DFT results

compound  space group  system  theory  remark  result
filled skutterudite CeFe₄P₁₂  -  Si-for-P substitution  r²SCAN with HSE06 band edges  -  transition level above valence band (0/-1) 0.01 eV; transition level below conduction band (0/-1) 1.15 eV
coesite (SiO2)  C2/c  interstitial Cu  r²SCAN with HSE06 band edges  further charges may be stable  transition level above valence band (+2/+1) 1.42 eV; transition level below conduction band (+2/+1) 6.29 eV
paratellurite (TeO₂)  -  H interstitial  HSE  -  transition level above valence band (+1/-1) 2.97 eV; transition level below conduction band (+1/-1) 1.18 eV
Cu2MgSnS4  I-42m  Cu on Mg's site  DD-RSH-CAM  -  transition level above valence band (0/-1) 1.20 eV; transition level below conduction band (0/-1) 0.88 eV
15R-SiC  R3m  Ni on Si's site, site 3a at 0 0 0  r²SCAN with HSE06 band edges  -  transition level above valence band (+2/+1) 0.32 eV; transition level below conduction band (+2/+1) 2.53 eV; transition level above valence band (+1/0) 0.81 eV; transition level below conduction band (+1/0) 2.04 eV; transition level above valence band (0/-1) 1.35 eV; transition level below conduction band (0/-1) 1.51 eV
Au₂O₃  Fdd2, orthorhombic  Au monovacancy  HSE  further charges may be stable  transition level above valence band (+1/0) 0.80 eV; transition level below conduction band (+1/0) 1.71 eV; transition level above valence band (0/-1) 1.34 eV; transition level below conduction band (0/-1) 1.17 eV; transition level above valence band (-1/-2) 1.95 eV; transition level below conduction band (-1/-2) 0.56 eV
Cs₂GeCl₆  Fm3̄m, cubic  Cs monovacancy  r²SCAN+rVV10 with HSE06 band edges  -  transition level above valence band (0/-1) 1.57 eV; transition level below conduction band (0/-1) 1.89 eV
Ga₄SnSb₂Se  I4̄2m, tetragonal  C-for-Sb substitution  DD-RSH-CAM  -  transition level above valence band (0/-1) 0.02 eV; transition level below conduction band (0/-1) 0.73 eV